DFT results

## BaK2O7Pa2 (space group I4/mmm)
r²SCAN shifted to the HSE06 gap results
long-wavelength refractive index: 1.85
high-frequency dielectric constant ε∞: 3.42
589 nm refractive index: 1.88
long-wavelength birefringence: 0.045
birefringence at 589 nm: 0.046
Vd: 40